DFT results

Task: estimate the r2SCAN+U+rVV10 result for RbCuMnBr6 (rubidium copper manganese bromide) (C2, monoclinic).
Answer: distance between the nearest copper and bromine atoms 2.39 Å, distance between the nearest manganese and bromine atoms 2.46 Å and distance between the nearest rubidium and bromine atoms 3.33 Å

Q: What does DFT-r2SCAN give for the V-In-Sn compound V6InSn (Pm-3, cubic)?
A: The shortest V–V bond length is 2.51 Å, the distance between the nearest vanadium and tin atoms is 2.81 Å and the distance between the nearest vanadium and indium atoms is 2.82 Å.

Task: estimate the DFT-r2SCAN result for Nb3Zn3C (niobium zinc carbide) (Fd-3m, cubic).
Answer: distance between the nearest niobium and carbon atoms 2.17 Å and shortest Zn–Zn bond length 2.53 Å

Task: estimate the DFT-r2SCAN result for Zr2Se2S (C2/m, monoclinic).
Answer: distance between the nearest zirconium and sulfur atoms 2.57 Å and distance between the nearest zirconium and selenium atoms 2.67 Å

Q: What does DFT-r2SCAN give for the Ba-In-Sn compound Ba4In3Sn (Pmm2, orthorhombic)?
A: The shortest In–In bond length is 2.98 Å, the distance between the nearest indium and tin atoms is 3.02 Å, the distance between the nearest barium and indium atoms is 3.66 Å and the distance between the nearest barium and tin atoms is 3.67 Å.

Q: What does r2SCAN+rVV10 give for NaHgScCl6 (sodium mercury scandium chloride) (P-31c, trigonal)?
A: The distance between the nearest scandium and chlorine atoms is 2.50 Å, the distance between the nearest mercury and chlorine atoms is 2.67 Å and the distance between the nearest sodium and chlorine atoms is 2.79 Å.

Q: What does DFT-r2SCAN give for Sr2Pt3AuSb4 (P-4m2)?
A: The distance between the nearest platinum and antimony atoms is 2.63 Å, the distance between the nearest gold and antimony atoms is 2.76 Å and the distance between the nearest strontium and platinum atoms is 3.51 Å.

Task: estimate the DFT-r2SCAN result for Ba2PdThO6 (barium palladium thorium oxide) (Fm-3m, cubic).
Answer: distance between the nearest palladium and oxygen atoms 2.01 Å, distance between the nearest thorium and oxygen atoms 2.25 Å and distance between the nearest barium and oxygen atoms 3.01 Å

Task: estimate the DFT-r2SCAN result for the La-Ag-Sn compound La3Ag4Sn4 (Immm, orthorhombic).
Answer: distance between the nearest silver and tin atoms 2.79 Å, distance between the nearest lanthanum and tin atoms 3.30 Å and distance between the nearest lanthanum and silver atoms 3.36 Å

Task: estimate the DFT-r2SCAN result for the V-Fe compound V7Fe (I4/mmm, tetragonal).
Answer: distance between the nearest vanadium and iron atoms 2.54 Å and shortest V–V bond length 2.54 Å

Q: What does DFT-r2SCAN give for the Lu-Au-Sn compound Lu2Au2Sn (P4_2/mnm, tetragonal)?
A: The shortest Au–Au bond length is 2.83 Å, the distance between the nearest lutetium and gold atoms is 2.87 Å and the distance between the nearest gold and tin atoms is 3.06 Å.

Q: What does DFT-r2SCAN give for Ba3CaPa2O9 (barium calcium protactinium oxide) (P-3m1, trigonal)?
A: The distance between the nearest protactinium and oxygen atoms is 2.11 Å, the distance between the nearest calcium and oxygen atoms is 2.29 Å and the distance between the nearest barium and oxygen atoms is 2.99 Å.